First-principles data

Task: estimate the PET-OMat-S (machine-learned potential) result for TiMnZnPb (Pmm2).
Answer: unit cell volume 71.53 Å³ and number of formula units Z 1

Q: What does r²SCAN+rVV10 give for MoTe2 (P-6m2)?
A: The unit cell volume is 239.0 Å³ and the number of formula units Z is 3.

Task: estimate the r²SCAN result for NaCl-type mercury selenide.
Answer: unit cell volume (8 atoms) 189.0 Å³

Q: What does r²SCAN+SOC give for HfV5W2 (I4/mmm, No. 139)?
A: The unit cell volume (Z = 2) is 237.1 Å³.

Q: What does HSE06 give for CsAl2TaO6 (I41/a, No. 88)?
A: The unit cell volume (160 atoms) is 3053 Å³.

Task: estimate the r²SCAN result for Er-211 (Er211).
Answer: unit cell volume (36 atoms) 479.2 Å³

Q: What does PBEsol give for HfZrGe2O8 (I-4, No. 82)?
A: The unit cell volume is 248.2 Å³, the number of formula units Z is 2 and the volume per atom is 10.34 Å³.

Task: estimate the rVV10 result for C9H6FNO3Se (P-1, No. 2).
Answer: unit cell volume 451.9 Å³ and number of formula units Z 2

Task: estimate the r²SCAN result for thallium metavanadate (Pnma, No. 62).
Answer: unit cell volume (20 atoms) 367.6 Å³

Task: estimate the r²SCAN result for Co5Ge3 (C2/c).
Answer: unit cell volume 388.5 Å³, number of atoms in the cell 32 and volume per atom 12.14 Å³

Q: What does PET-MAD-S 1.6 (machine-learned potential) give for NaHgF3 (R3c, No. 161)?
A: The unit cell volume (hexagonal axes, Z = 6) is 438.7 Å³ and the volume per atom is 14.62 Å³.

Task: estimate the PBEsol result for YScTe4 (C2/c, No. 15).
Answer: unit cell volume (Z = 4) 657.8 Å³